Sc3Cu2Ga in F-43m / r2SCAN / volume of the unit cell (96 atoms) 1692 Å³ / volume per atom 17.62 Å³
Y2BiO5 in P21/c / r2SCAN / unit-cell volume 438.7 Å³ / number of formula units Z 4
Sc5InGaN7 in R3m / PET-OMat-S (machine-learned potential) / unit cell volume (hexagonal axes, Z = 3) 482.7 Å³
Tl2PbSnF6 in P1 / r2SCAN / unit cell volume (Z = 1) 201.3 Å³ / volume per atom 20.13 Å³
Ca2NiGe2 in C2/m / r2SCAN+rVV10 / unit cell volume 408.0 Å³ / number of atoms in the cell 20 / volume per atom 20.40 Å³
Sr3Ga4O9 in P-1 / r2SCAN0 / conventional cell volume 478.1 Å³ / number of atoms in the cell 32 / volume per atom 14.94 Å³
In2Al2SbAs3 in P3m1 / MACE-MPA-0 (machine-learned potential) / volume of the conventional unit cell 224.6 Å³ / number of formula units Z 1
Mg3ZnC4N8 in R-3m / HSE06 / cell volume V (hexagonal axes) 521.8 Å³ / number of formula units Z 3